Simulation summary

* V5Mo7 (C2/m): r2SCAN ω_p 6.59 eV, root-mean-square Fermi velocity 6.59 ×10⁵ m/s, bulk resistivity × electron mean free path 7.91 ×10⁻¹⁶ Ω m², minimum plasma frequency 6.24 eV, maximum plasma energy ħω_p 7.07 eV, resistivity–mean free path product along the best axis 6.89 ×10⁻¹⁶ Ω m²
* Ca2HfZrSb2P2 (P2/m): LDA computed VBM–CBM gap 0.0 eV
* ZrFe6Ga6 (Immm): r2SCAN+DMFT at 600 K with a fixed double counting DMFT luminous transmittance of a 10 nm thick metallic film 22 %, E_g from paramagnetic DMFT optics 0.0 eV, conductivity spectral weight from 0 to 0.5 eV in DMFT, normalised to its band-theory value 69 %, optical absorption coefficient α at λ = 5000 nm (DMFT) 26.0 per μm, DMFT reflectance at 5000 nm 82 %, flat-surface solar absorptivity calculated by DMFT 42.8 %
* xenotime-type ScAsO4, Si on the As site (Si_As): r2SCAN with HSE06 band edges (remark: further charges may be stable) PL band width W(300 K) for electron capture by the 0 state 0.71 eV
* CoCr2Te4 (C2/m): r2SCAN magnetic moment at the Co site 1.54 μ_B, magnetic moment at the Cr site 3.21 μ_B
* Ba3CaPt (Pm-3m): r2SCAN enthalpy of formation -0.4 eV atom⁻¹
* HfN(100)/Pt5Se4(001) stack: r2SCAN+rVV10 interfacial work of separation 2.22 J m⁻², shortest nearest-neighbor distance across the interface 2.70 Å, V_CPD -3.17 eV
* Fm-3m Ag(111) on Fm-3m PoO2(111): r2SCAN+rVV10 shortest nearest-neighbor distance across the interface 2.32 Å, interfacial dipole 0.0126 eV